Computed values

ZrPdAl5 in P4/mmm was studied in r²SCAN, where its energy above hull equals 39 meV/atom, its cohesive energy equals 4.51 eV/atom, its states at Fermi level equals 0.36 per eV per atom, its unenhanced Sommerfeld coefficient equals 6.02 mJ/(mol K²) and its density equals 4.61 g/cm³.
Within r²SCAN, La2Pd3AuSn4 in P-4m2 is found to have an energy above hull of 0.0 meV/atom, a cohesive energy of 4.49 eV/atom, a states at Fermi level of 0.45 per eV per atom, an unenhanced Sommerfeld coefficient of 10.5 mJ/(mol K²), a density of 9.14 g/cm³ and a formation energy with spin-orbit coupling of -0.828 eV/atom.
CsCl-type TiBe was studied in r²SCAN, where its energy above hull equals 27 meV/atom, its cohesive energy equals 4.40 eV/atom, its states at Fermi level equals 0.24 per eV per atom, its unenhanced Sommerfeld coefficient equals 1.12 mJ/(mol K²) and its density equals 3.76 g/cm³.
Gd2Re2C3 in C2/m was studied in r²SCAN, where its energy above hull equals 0.0 meV/atom, its cohesive energy equals 6.94 eV/atom, its states at Fermi level equals 0.35 per eV per atom, its unenhanced Sommerfeld coefficient equals 5.74 mJ/(mol K²), its density equals 11.78 g/cm³ and its formation energy with spin-orbit coupling equals -0.352 eV/atom.
ScHf6N in C2/c was studied in r²SCAN, where its energy above hull equals 35 meV/atom, its cohesive energy equals 6.39 eV/atom, its states at Fermi level equals 0.69 per eV per atom, its unenhanced Sommerfeld coefficient equals 12.96 mJ/(mol K²), its density equals 11.64 g/cm³ and its formation energy with spin-orbit coupling equals -0.517 eV/atom.
SrCaAl2Si2 in P-3m1 was studied in r²SCAN, where its energy above hull equals 14 meV/atom, its cohesive energy equals 3.84 eV/atom, its states at Fermi level equals 0.37 per eV per atom, its unenhanced Sommerfeld coefficient equals 5.22 mJ/(mol K²) and its density equals 2.78 g/cm³.
Within r²SCAN, PtGa5 in P21/m is found to have an energy above hull of 0.0 meV/atom, a cohesive energy of 3.64 eV/atom, a states at Fermi level of 0.26 per eV per atom, an unenhanced Sommerfeld coefficient of 3.60 mJ/(mol K²), a density of 8.62 g/cm³ and a formation energy with spin-orbit coupling of -0.317 eV/atom.
Y5PdAg4 in P4/mmm was studied in r²SCAN, where its energy above hull equals 9 meV/atom, its cohesive energy equals 4.05 eV/atom, its states at Fermi level equals 0.60 per eV per atom, its unenhanced Sommerfeld coefficient equals 14.2 mJ/(mol K²) and its density equals 6.99 g/cm³.
BaSr5Ca6 in Immm was studied in r²SCAN, where its energy above hull equals 33 meV/atom, its cohesive energy equals 1.93 eV/atom, its states at Fermi level equals 1.14 per eV per atom, its unenhanced Sommerfeld coefficient equals 32.4 mJ/(mol K²) and its density equals 2.24 g/cm³.
Within r²SCAN, LaNiCuGa5 in Imm2 is found to have an energy above hull of 52 meV/atom, a cohesive energy of 3.80 eV/atom, a states at Fermi level of 0.38 per eV per atom, an unenhanced Sommerfeld coefficient of 7.12 mJ/(mol K²) and a density of 7.41 g/cm³.
Within r²SCAN, La(SeO3)2 in C2/c is found to have an energy above hull of 101 meV/atom, a cohesive energy of 4.52 eV/atom, a states at Fermi level of 0.16 per eV per atom, an unenhanced Sommerfeld coefficient of 3.33 mJ/(mol K²) and a density of 4.70 g/cm³.
Within r²SCAN, LaY3 in P-6m2 is found to have an energy above hull of 29 meV/atom, a cohesive energy of 4.04 eV/atom, a states at Fermi level of 1.21 per eV per atom, an unenhanced Sommerfeld coefficient of 11.40 mJ/(mol K²) and a density of 4.83 g/cm³.
Within r2SCAN+rVV10, Ac4AlTe3 in Pm-3m is found to have an energy above hull of 20 meV/atom, a cohesive energy of 4.75 eV/atom, a states at Fermi level of 0.28 per eV per atom, an unenhanced Sommerfeld coefficient of 5.28 mJ/(mol K²), a density of 7.33 g/cm³ and a formation energy with spin-orbit coupling of -1.414 eV/atom.
Within r²SCAN, Sr3Si4 in Immm is found to have an energy above hull of 14 meV/atom, a cohesive energy of 3.92 eV/atom, a states at Fermi level of 0.52 per eV per atom, an unenhanced Sommerfeld coefficient of 8.47 mJ/(mol K²) and a density of 3.49 g/cm³.
Within r²SCAN, Cu12Au3Zn in P4/mmm is found to have an energy above hull of 8 meV/atom, a cohesive energy of 3.70 eV/atom, a states at Fermi level of 0.28 per eV per atom, an unenhanced Sommerfeld coefficient of 10.7 mJ/(mol K²), a density of 11.54 g/cm³ and a formation energy with spin-orbit coupling of -0.054 eV/atom.
Cr4Al8Si3 in P-1 was studied in r²SCAN, where its energy above hull equals 129 meV/atom, its cohesive energy equals 3.86 eV/atom, its states at Fermi level equals 0.22 per eV per atom, its unenhanced Sommerfeld coefficient equals 7.7 mJ/(mol K²) and its density equals 4.04 g/cm³.
TiNb5Sb2 in P-4m2 was studied in r²SCAN, where its energy above hull equals 12 meV/atom, its cohesive energy equals 5.61 eV/atom, its states at Fermi level equals 0.97 per eV per atom, its unenhanced Sommerfeld coefficient equals 18.24 mJ/(mol K²), its density equals 8.59 g/cm³ and its formation energy with spin-orbit coupling equals -0.364 eV/atom.
Within r²SCAN, W2Cr4Al3C3 in C2/c is found to have an energy above hull of 84 meV/atom, a cohesive energy of 5.39 eV/atom, a states at Fermi level of 0.48 per eV per atom, an unenhanced Sommerfeld coefficient of 13.6 mJ/(mol K²), a density of 8.04 g/cm³ and a formation energy with spin-orbit coupling of -0.085 eV/atom.
Within r2SCAN+rVV10, Na6AgBr8 in Fm-3m is found to have an energy above hull of 24 meV/atom, a cohesive energy of 2.93 eV/atom, a states at Fermi level of 0.35 per eV per atom, an unenhanced Sommerfeld coefficient of 12.4 mJ/(mol K²) and a density of 3.67 g/cm³.
Within r²SCAN, Ba2Pt5Ge4 in Cmce is found to have an energy above hull of 24 meV/atom, a cohesive energy of 5.15 eV/atom, a states at Fermi level of 0.38 per eV per atom, an unenhanced Sommerfeld coefficient of 9.8 mJ/(mol K²), a density of 10.94 g/cm³ and a formation energy with spin-orbit coupling of -0.752 eV/atom.
La3Ni2PdSn3 in P-62m was studied in r²SCAN, where its energy above hull equals 42 meV/atom, its cohesive energy equals 4.61 eV/atom, its states at Fermi level equals 0.30 per eV per atom, its unenhanced Sommerfeld coefficient equals 6.30 mJ/(mol K²), its density equals 8.06 g/cm³ and its formation energy with spin-orbit coupling equals -0.729 eV/atom.
Within r²SCAN, PtAl4Ge in P4/mmm is found to have an energy above hull of 0.0 meV/atom, a cohesive energy of 4.49 eV/atom, a states at Fermi level of 0.20 per eV per atom, an unenhanced Sommerfeld coefficient of 2.76 mJ/(mol K²), a density of 5.84 g/cm³ and a formation energy with spin-orbit coupling of -0.509 eV/atom.
MnFePd4Ga2 in P4/mmm was studied in r²SCAN, where its energy above hull equals 59 meV/atom, its cohesive energy equals 4.23 eV/atom, its states at Fermi level equals 0.41 per eV per atom, its unenhanced Sommerfeld coefficient equals 7.76 mJ/(mol K²) and its density equals 9.75 g/cm³.
Experimentally, ScTe (P63/mmc) has a density of 5.65 g/cm³ (hexagonal, 298 K). NiAs-type scandium monotelluride (ScTe) was studied in r2SCAN+rVV10, where its energy above hull equals 0.0 meV/atom, its cohesive energy equals 4.72 eV/atom, its states at Fermi level equals 0.68 per eV per atom, its unenhanced Sommerfeld coefficient equals 3.20 mJ/(mol K²), its density equals 5.66 g/cm³ and its formation energy with spin-orbit coupling equals -1.353 eV/atom.